Computed values

When Im-3m Na(110) on Ia-3 Dy2O3(110) is calculated with r2SCAN+rVV10, the shortest distance across is 2.19 Å and the interface dipole is 1.12 eV.
When tetragonal NbAs(001) on hexagonal BaNiO3(11-20) is calculated with r2SCAN+rVV10, the shortest distance across is 1.81 Å.